Crystal & Space group & Functional & Conventional cell volume (hexagonal axes) [Å³] & Number of atoms in the cell & Volume per atom [Å³] \\
\hline
BiMg2FeO6 & R3 & r²SCAN & 333.0 & 30 & 11.10 \\